CuScSSe (C2/m, no. 12)
functional: r2SCAN
unit-cell volume (16 atoms): 313.5 Å³